Computed values

Within DFT-r2SCAN, In$_{2}$B$_{2}$AsBi$_{3}$ [#5] is found to have a volume of the conventional unit cell (Z = 2) of 416.2 Å³.
Within SevenNet-l3i5 (machine-learned potential), Ba2SnTiO6 [Pmm2] is found to have a unit-cell volume (Z = 1) of 140.4 Å³.
Within DFT (LDA), InGa$_{2}$AlAs$_{4}$ [#8] is found to have a unit-cell volume (16 atoms) of 375.2 Å³.
Sc$_{2}$VAl$_{3}$ [#166] was studied in DFT-r2SCAN, where its unit cell volume (hexagonal axes, 18 atoms) equals 327.1 Å³.